First-principles data

Formula, Space group, Method, Anisotropy field μ0H_a (r2SCAN) [T], r²SCAN magnetic hardness parameter, Upper limit of (BH)_max in r2SCAN [kJ/m³], Magnetic polarization (J = μ_0M) from r2SCAN [T]
Fe₂NiPt, "I4̄m2, #119", r2SCAN meta-GGA, 1.6, 0.68, 556, 1.67